{"formula": "Hg2SiTe4", "sg": "I-4", "xc": "r2SCAN+rVV10", "density ρ [g cm⁻³]": 6.95, "decomposition energy ΔE_d (compound minus competing phases) [meV atom⁻¹]": -20, "atomization energy per atom [eV atom⁻¹]": 2.48}
{"formula": "Cu3PdNbS4", "sg": "P-43m", "xc": "GGA-PBE", "density ρ [g cm⁻³]": 5.15, "decomposition energy ΔE_d (compound minus competing phases) [meV atom⁻¹]": 99, "atomization energy per atom [eV atom⁻¹]": 4.19}
{"formula": "YScFe4", "sg": "F-43m", "xc": "GGA-PBE", "density ρ [g cm⁻³]": 6.59, "decomposition energy ΔE_d (compound minus competing phases) [meV atom⁻¹]": 14, "atomization energy per atom [eV atom⁻¹]": 4.82, "D(E_F) [per eV per atom]": 0.95}
{"formula": "Ni2NbIn", "sg": "Fm-3m, #225", "xc": "r²SCAN", "density ρ [g cm⁻³]": 9.33, "atomization energy per atom [eV atom⁻¹]": 4.74, "D(E_F) [per eV per atom]": 0.54}
{"formula": "Li4Ti3O8", "sg": "C2", "xc": "r2SCAN+U", "density ρ [g cm⁻³]": 3.46, "decomposition energy ΔE_d (compound minus competing phases) [meV atom⁻¹]": 15}
{"formula": "Nb2IrB2", "sg": "Cmmm, #65", "case": "spin-restricted", "xc": "GGA-PBE", "density ρ [g cm⁻³]": 10.99, "atomization energy per atom [eV atom⁻¹]": 7.46, "D(E_F) [per eV per atom]": 0.47}
{"formula": "Na2In3Pb", "sg": "R-3m, #166", "xc": "r²SCAN", "density ρ [g cm⁻³]": 5.76, "atomization energy per atom [eV atom⁻¹]": 2.18, "D(E_F) [per eV per atom]": 0.46}
{"formula": "TiVN2", "sg": "P6_3/mmc, #194", "xc": "r²SCAN", "density ρ [g cm⁻³]": 5.77, "atomization energy per atom [eV atom⁻¹]": 6.26, "D(E_F) [per eV per atom]": 0.652}
{"formula": "BiThTiTaO8", "sg": "I-4, #82", "xc": "r²SCAN", "density ρ [g cm⁻³]": 8.36, "decomposition energy ΔE_d (compound minus competing phases) [meV atom⁻¹]": 51, "atomization energy per atom [eV atom⁻¹]": 6.67}
{"formula": "NbSeBr", "sg": "R3m", "xc": "r2SCAN+D4", "density ρ [g cm⁻³]": 5.81, "decomposition energy ΔE_d (compound minus competing phases) [meV atom⁻¹]": 1}
{"formula": "KLiZn(N3)4", "sg": "I222, #23", "xc": "r²SCAN", "density ρ [g cm⁻³]": 1.70, "decomposition energy ΔE_d (compound minus competing phases) [meV atom⁻¹]": 243, "atomization energy per atom [eV atom⁻¹]": 3.99}
{"formula": "NiMnSe2", "sg": "P-3m1", "xc": "r²SCAN", "density ρ [g cm⁻³]": 6.33, "decomposition energy ΔE_d (compound minus competing phases) [meV atom⁻¹]": 6, "atomization energy per atom [eV atom⁻¹]": 3.87}